- Cu₂HgSiTe₃S (No. 8), Cu vacancy defect, at the chemical potential limit most favorable to the defect: r2SCAN+rVV10 with HSE06 band edges E_form at the VBM (q = 0) 0.48 eV, E_form at the VBM (q = -1) 0.50 eV
- SmRu₂Ge₂ (No. 139): r²SCAN ε′(633 nm) 4.6, dielectric loss factor ε″ at 633 nm wavelength 17
- TaNb₃N (No. 10): r²SCAN single-crystal elastic constant C11 388 GPa, single-crystal elastic constant C12 132 GPa, single-crystal elastic constant C13 166 GPa, single-crystal elastic constant C22 330 GPa, single-crystal elastic constant C23 158 GPa, single-crystal elastic constant C33 374 GPa
- Hf₄PtZn₃ (No. 25): r²SCAN D(EF) 0.68 per eV per atom